First-principles data

Task: estimate the r2SCAN+U result for Na2O6TcW (Fm-3m).
Answer: volume of the unit cell (40 atoms) 464.0 Å³

Task: estimate the rev-vdW-DF2 result for Ge2TeSe (Pmc21).
Answer: conventional cell volume 208.6 Å³ and number of formula units Z 2

Q: What does r2SCAN+D3 give for bismuth tantalate (BiTaO4) (P21)?
A: The volume of the unit cell (12 atoms) is 163.9 Å³ and the volume per atom is 13.66 Å³.

Task: estimate the PET-OMAD-S (machine-learned potential) result for La2NP (R-3m).
Answer: volume of the conventional unit cell (hexagonal axes, 12 atoms) 266.9 Å³ and volume per atom 22.24 Å³

Q: What does r2SCAN meta-GGA give for Cl4Li2Mn (C2/m)?
A: The unit cell volume is 284.2 Å³ and the number of formula units Z is 2.

Task: estimate the GFN1-xTB (tight binding) result for Ge7Sn (Pmn21).
Answer: cell volume V 402.9 Å³ and number of formula units Z 2

Task: estimate the r2SCAN+rVV10 result for Bi4P3S (Pm).
Answer: conventional cell volume 202.2 Å³, number of atoms in the cell 8 and volume per atom 25.27 Å³

Q: What does rev-vdW-DF2 give for PbFCl-type ClFSr?
A: The unit cell volume (Z = 2) is 118.2 Å³.

Q: What does r2SCAN+D3(BJ) give for Pt2S2Se4Sn (Cm)?
A: The cell volume V is 398.8 Å³ and the number of formula units Z is 2.

Q: What does PET-MAD-S 1.6 (machine-learned potential) give for HfSi8Ti2V (Cm)?
A: The cell volume (Z = 2) is 342.4 Å³.

Q: What does PBE+D3(BJ) give for 4Hc-tantalum diselenide?
A: The unit-cell volume (Z = 4) is 251.7 Å³ and the volume per atom is 20.97 Å³.

Q: What does GGA-PBE give for PdSn4 (Ccce)?
A: The unit cell volume (20 atoms) is 498.3 Å³.